{"compound": "La4YSc", "space_group": "No. 65", "method": "r2SCAN", "mean Bader charge on lanthanum atoms [e]": 0.05, "mean Bader charge on yttrium atoms [e]": 0.19, "mean Bader charge on scandium atoms [e]": -0.37}
{"compound": "non-crystalline As23Te16Se61 (at.%)", "method": "r2SCAN+rVV10", "remark": "a learned potential made the glass; its conductivities tend to be high", "Cahill minimum lattice thermal conductivity at 300 K [W/m·K]": 0.24, "high-temperature limit of the Cahill-Pohl minimum thermal conductivity [W/m·K]": 0.25, "P-wave velocity V_P [km/s]": 2.10, "transverse sound speed c_T [km/s]": 1.11}
{"compound": "Cu2HgSiTe3S", "space_group": "No. 8", "system": "valence-band holes", "method": "r2SCAN + SOC", "remark": "The undoped crystal's own electrons and holes change the coefficient by 10 μV/K or more up to 10¹⁸ per cm³ at 300 K, up to 10¹⁹ at 600 K and up to 10²⁰ at 900 K, and the second set's often at heavier doping and lower temperature too. Those values, of which some even have their sign reversed, hang on the gap, and on giving electrons and holes the same relaxation time. r2SCAN usually makes a gap too narrow. HSE06 gives these bands a gap of 0.70 eV", "highest power factor normalised by the relaxation time at 300 K [×10¹⁰ W/(m K² s)]": 7.8, "highest power factor normalised by the relaxation time at 600 K [×10¹⁰ W/(m K² s)]": 28, "highest power factor normalised by the relaxation time at 900 K [×10¹⁰ W/(m K² s)]": 49}
{"compound": "Sc6CSe5", "space_group": "C2/m", "method": "r2SCAN", "shear modulus [GPa]": 55.1, "Young's modulus [GPa]": 137, "Poisson's ratio": 0.24, "ρ_calc [g/cm^3]": 4.87, "K [GPa]": 87.5, "universal elastic anisotropy index": 0.15}
{"compound": "BiIn2Se4", "space_group": "No. 126", "system": "T = 600 K", "method": "r2SCAN+rVV10", "upper cut-off frequency enclosing 50% of the integrated spectral thermal conductivity κ(ω) for 100 nm grains [1/cm]": 29, "upper cut-off frequency enclosing 90% of the integrated spectral thermal conductivity κ(ω) for 100 nm grains [1/cm]": 96}
{"compound": "columbite-type MgV2O6", "space_group": "Pbcn", "system": "N on O's site, site 8d at 0.25 0.36 0.4, in the growth that favours it most", "method": "r2SCAN with HSE06 band edges", "remark": "further charges may be stable", "energy of formation for net charge +3 with the electron chemical potential at the VBM [eV]": -0.40, "energy of formation for net charge +2 with the electron chemical potential at the VBM [eV]": 0.77, "energy of formation for net charge +1 with the electron chemical potential at the VBM [eV]": 2.23, "energy of formation for net charge 0 with the electron chemical potential at the VBM [eV]": 4.20, "energy of formation for net charge -1 with the electron chemical potential at the VBM [eV]": 6.00}
{"compound": "Sr7Cu16FeO24", "space_group": "No. 8", "method": "r2SCAN+U", "shear modulus [GPa]": 48, "Young's modulus [GPa]": 124}
{"compound": "Ba3SrTa2O9", "space_group": "No. 176", "method": "r2SCAN", "average Bader volume of Ba [Å3]": 24.7, "average Bader volume of Sr [Å3]": 16.2, "average Bader volume of Ta [Å3]": 9.2, "average Bader volume of O [Å3]": 15.5}
{"compound": "CaTaSbO6", "space_group": "No. 163", "method": "r2SCAN", "rms displacement of O along c at 298 K [angstrom]": 0.089, "298 K rms displacement ⟨u_⊥c²⟩^(1/2) of oxygen atoms [angstrom]": 0.084}
{"compound": "Ti3Co4Cu", "space_group": "R-3m", "method": "r2SCAN", "average Bader volume of Ti [Å3]": 9.4, "average Bader volume of Co [Å3]": 14.8, "average Bader volume of Cu [Å3]": 12.7}
{"compound": "Mg4PdAu5", "space_group": "No. 12", "method": "r2SCAN", "σ_abs/V for a small spherical nanoparticle in water at λ = 400–700 nm [μm²/μm³]": 19, "σ_abs/V for a small spherical nanoparticle in water at λ = 700–1350 nm [μm²/μm³]": 2.3}
{"compound": "Li3GaN2", "space_group": "Ia-3", "method": "PBEsol", "lowest ω_opt(Γ) (< 0 if imaginary) [1/cm]": 143.9, "mean electronic dielectric constant ε_∞": 5.171, "mean long-wavelength refractive index": 2.274, "optical birefringence (extraordinary minus ordinary)": 0.000}
{"compound": "Zr2Cd", "space_group": "No. 194", "method": "PBEsol", "heat of formation [eV atom⁻¹]": -0.04}
{"compound": "CeCrOS2", "space_group": "No. 12", "method": "r2SCAN", "free-carrier plasma frequency [eV]": 0.66, "RMS Fermi velocity [×10⁵ m/s]": 0.75, "resistivity–mean free path product (ρλ) [×10⁻¹⁶ Ω m²]": 135, "minimum plasma frequency [eV]": 0.44, "maximum Drude plasma frequency [eV]": 0.90, "ρλ product along the best axis [×10⁻¹⁶ Ω m²]": 86.2}
{"compound": "metamunirite (NaVO3)", "method": "r2SCAN shifted to the HSE06 gap", "refractive index n along [100] at λ = 589 nm": 1.96, "RI at 589 nm (along b)": 1.89, "refractive index n in the crystallographic c direction at λ = 589 nm": 2.02, "observed": "refractive index 1.78 (β, metamunirite, at 589 nm, least principal value)"}
{"compound": "ScTi2Ru", "space_group": "No. 71", "method": "r2SCAN", "real part of the dielectric function at 633 nm": 5.4, "ε_2 at 633 nm": 30}
{"compound": "Na3AgAu2C6", "space_group": "No. 12", "method": "PET-OMat-S (machine-learned potential)", "Voigt–Reuss–Hill shear modulus [GPa]": 21.85, "polycrystalline Young's modulus (Hill) [GPa]": 56.55, "highest zone-center phonon frequency of the computed cell [1/cm]": 1990, "NaAgC2–NaAuC2 mixing energy (P4/mmm endmembers as reference) [meV per atom]": -1.309, "Poisson's ratio ν_H in the Hill approximation": 0.294, "polycrystalline longitudinal elastic wave velocity v_l [km/s]": 3.995}
{"compound": "3R-CuInO2", "system": "Cu self-interstitial", "method": "HSE06", "(0/+) thermodynamic transition level above the valence band edge [eV]": 1.59, "(0/+) thermodynamic transition level below the conduction band edge [eV]": 0.10}
{"compound": "B4P2AsSb", "space_group": "No. 160", "system": "(11-20)-oriented surface, 5.1 Å slab", "method": "r2SCAN", "avg. NN distance r_NN [angstrom]": 1.990, "separation of the film's two opposite outermost atomic planes [angstrom]": 4.272, "smallest interatomic separation [angstrom]": 1.885}
{"compound": "Ag2TeS", "space_group": "No. 36", "method": "r2SCAN+rVV10", "heat of formation [eV atom⁻¹]": -0.01}
{"compound": "CoPd12Sn3", "space_group": "No. 123", "method": "r2SCAN", "density of states at the Fermi energy [per eV per atom]": 0.46}
{"compound": "W17O47", "space_group": "P2/m", "method": "r2SCAN+U", "net magnetization [μ_B/atom]": 0.07}
{"compound": "TlCrSeO6", "space_group": "No. 149", "method": "r2SCAN", "cell volume per atom [Å3/atom]": 11.3}
{"compound": "CuFeCrO4", "space_group": "No. 91", "method": "r2SCAN+U", "shortest Fe–O bond length [angstrom]": 1.86, "shortest Cr–O bond length [angstrom]": 1.94, "shortest Cu–O bond length [angstrom]": 1.97}
{"compound": "Ba4SrO5", "space_group": "No. 87", "method": "r2SCAN", "remark": "without LO-TO splitting", "highest-frequency Γ mode without LO–TO splitting [1/cm]": 309}
{"compound": "Ba4AsI5", "space_group": "Immm", "method": "r2SCAN", "lattice parameter a [angstrom]": 5.055, "b [angstrom]": 9.316, "unit-cell parameter c [angstrom]": 20.11, "ρ_calc [g/cm^3]": 4.415, "avg. NN distance r_NN [angstrom]": 3.406}
{"compound": "Fr3LaF6", "space_group": "No. 12", "method": "r2SCAN shifted to the HSE06 gap + SOC", "energy at which direct absorption first reaches 1 per micrometre [eV]": 7.49, "theoretical absorption onset relative to the band gap [eV]": 0.67, "energy at which direct absorption first reaches 10 per micrometre [eV]": 8.39, "α_dir(589 nm) [per μm]": 0.00, "photovoltaic efficiency limit of a 0.5 μm film from direct optical transitions [%]": 0.0}
{"compound": "Sr2GaTiS5", "space_group": "Cmc21", "method": "r2SCAN", "heat of formation [eV atom⁻¹]": -1.77}
{"compound": "Mn3Ga2Al", "space_group": "No. 65", "method": "r2SCAN", "E_form of the lowest-energy stoichiometric antisite pair [eV]": 0.02}
{"compound": "non-crystalline As13Se56S31 (at.%)", "method": "r2SCAN+rVV10", "remark": "a learned potential made the glass; this method failed its lab check; its conductivities tend to be low", "AF thermal conductivity at 300 K [W/m·K]": 0.133, "thermal diffusivity at 300 K [mm²/s]": 0.101}
{"compound": "Pd2CuGa", "space_group": "No. 123", "method": "HSE06", "mean density of states in a window of roughly ±0.2 eV centred on E_F [states/eV per atom]": 0.153, "mean carrier speed at the Fermi energy [10⁵ m/s]": 7.311, "Voigt–Reuss–Hill shear modulus [GPa]": 59.65, "polycrystalline Young's modulus (Hill) [GPa]": 159.0, "C11 [GPa]": 227.0, "C12 [GPa]": 111.9}
{"compound": "SrAc2S4", "space_group": "No. 122", "method": "r2SCAN+rVV10", "cell volume per atom [Å3/atom]": 26.0}